Ba2BiAlSe5 in Cmc21 by r²SCAN+rVV10 and r²SCAN => C44 15.6 GPa, C55 35.9 GPa, C66 24.7 GPa
HfK₂Li₂Se₄ in C2/m, #12 by r²SCAN => C11 75.4 GPa, C12 14.8 GPa, C13 17.5 GPa, C22 80.8 GPa, C23 16.3 GPa, C33 59.5 GPa
indium sulfide in I4₁md, #109 by r²SCAN+rVV10 => C11 50.2 GPa, C12 8.5 GPa, C13 9.7 GPa, C33 38.2 GPa, C44 13.3 GPa, C66 4.2 GPa
gallium selenate in R3̄, #148 by r²SCAN => C11 105 GPa, C12 27.6 GPa, C13 41.6 GPa, C33 90.6 GPa, C44 35.2 GPa, C14 -2.7 GPa
n = 3 Ruddlesden-Popper Ca₄O₁₀Ti₃ by r²SCAN => C44 98.2 GPa, C55 97.6 GPa, C66 91.8 GPa
C₄H₆CdClN₃O₃S in P1̄, #2 by r²SCAN+rVV10 => C45 -1.8 GPa, C46 3.3 GPa, C56 -0.3 GPa
AgCrF₆ in P1̄, #2 by r²SCAN+U+rVV10 => C45 -1.9 GPa, C46 -8.8 GPa, C56 -15.6 GPa
C₂₂H₃₂N₄O₄ in P1̄, #2 by r²SCAN+rVV10 => C45 0.1 GPa, C46 -2.6 GPa, C56 -0.1 GPa
MgY₅ in P4/mmm, #123 by r²SCAN => C11 72.6 GPa, C12 16.6 GPa, C13 33.7 GPa, C33 52.6 GPa, C44 40.6 GPa, C66 28.9 GPa
AsCa₂Ge₃Pd₄ in P4̄m2, #115 by r²SCAN => C11 119 GPa, C12 72.4 GPa, C13 96.7 GPa, C33 134 GPa, C44 18.4 GPa, C66 16.4 GPa
Pt₂TaZn in P4/mmm, #123 by r²SCAN => C11 394 GPa, C12 113 GPa, C13 171 GPa, C33 292 GPa, C44 117 GPa, C66 68.5 GPa
Cu₅Mn in C2/m, #12 by r²SCAN => C46 -31.4 GPa
CoLaY in Cm, #8 by r²SCAN => C11 49.2 GPa, C12 25.0 GPa, C13 27.6 GPa, C22 72.5 GPa, C23 21.2 GPa, C33 79.1 GPa
Sn₂TiV₅ in P4̄m2, #115 by r²SCAN => C11 233 GPa, C12 57.5 GPa, C13 64.9 GPa, C33 210 GPa, C44 52.9 GPa, C66 49.0 GPa
Mg₂Zn₃Zr in P4/mmm, #123 by r²SCAN => C11 106 GPa, C12 64.1 GPa, C13 52.9 GPa, C33 103 GPa, C44 74.8 GPa, C66 57.4 GPa
GaIn₃Rh₃ in R3̄m, #166 by r²SCAN => C11 233 GPa, C12 115 GPa, C13 96.7 GPa, C33 242 GPa, C44 39.7 GPa, C14 27.1 GPa
Ba₂CaO₁₄Si₄V₂ in P1, #1 by r²SCAN+U => C44 37.5 GPa, C55 21.8 GPa, C66 41.8 GPa, C14 3.5 GPa, C15 7.1 GPa, C16 12.8 GPa
Ba₇Cl₂F₁₂ in P6̄, #174 by r²SCAN => C11 93.5 GPa, C12 45.5 GPa, C13 39.4 GPa, C33 89.4 GPa, C44 24.7 GPa
Al₃AuRh₂Zr₃ in P6̄2m, #189 by r²SCAN => C11 251 GPa, C12 101 GPa, C13 123 GPa, C33 197 GPa, C44 86.4 GPa
double perovskite Ba₂O₆SbSm by r²SCAN => C11 283 GPa, C12 69.7 GPa, C44 62.1 GPa
Ca₂RhSi₂ in C2/m, #12 by r²SCAN => C44 58.2 GPa, C55 45.1 GPa, C66 54.9 GPa, C15 -18.0 GPa, C25 6.1 GPa, C35 -6.0 GPa
CdHg₂MgSe₄ in I4̄2m, #121 by r²SCAN+rVV10 => C11 63.4 GPa, C12 48.0 GPa, C13 47.2 GPa, C33 61.0 GPa, C44 20.6 GPa, C66 21.3 GPa
MnO₇P₂Ra in P1̄, #2 by r²SCAN+U => C24 2.1 GPa, C25 10.2 GPa, C26 2.6 GPa, C34 1.0 GPa, C35 -7.7 GPa, C36 6.0 GPa
C₁₈H₂₂N₄O₆ in P1̄, #2 by r²SCAN+rVV10 => C11 33.1 GPa, C12 5.2 GPa, C13 12.4 GPa, C22 23.9 GPa, C23 15.7 GPa, C33 25.9 GPa
P₂PdSi₃ in P1, #1 by r²SCAN => C45 -9.0 GPa, C46 -21.1 GPa, C56 6.0 GPa
Sr2ZnSbN in P21/m by r²SCAN+rVV10 => C44 34.5 GPa, C55 26.6 GPa, C66 36.5 GPa, C15 6.5 GPa, C25 1.5 GPa, C35 4.9 GPa
Ca₅MnO₆ in C2/m, #12 by r²SCAN+U => C46 -2.2 GPa
Ga₃Zn in Cmmm, #65 by r²SCAN => C11 73.0 GPa, C12 58.1 GPa, C13 62.4 GPa, C22 71.4 GPa, C23 57.2 GPa, C33 76.0 GPa
AgBa₆Pt₂Rh in R3, #146 by r²SCAN => C11 35.0 GPa, C12 18.0 GPa, C13 17.6 GPa, C33 33.8 GPa, C44 11.9 GPa, C14 -1.2 GPa
GaZn₃Zr₃ in Imm2, #44 by r²SCAN => C11 158 GPa, C12 83.0 GPa, C13 78.3 GPa, C22 215 GPa, C23 58.7 GPa, C33 216 GPa
AlCCrV in P6̄m2, #187 by r²SCAN => C11 348 GPa, C12 63.9 GPa, C13 90.2 GPa, C33 340 GPa, C44 142 GPa
BCuNY in P4/nmm, #129 by r²SCAN => C11 263 GPa, C12 139 GPa, C13 92.2 GPa, C33 365 GPa, C44 108 GPa, C66 128 GPa